With WC, we obtain for ZnAlGaO4 (Imma, orthorhombic) an energy of mixing from ZnGa2O4 and ZnAl2O4 in the Fd-3m structure of 7.449 meV/atom.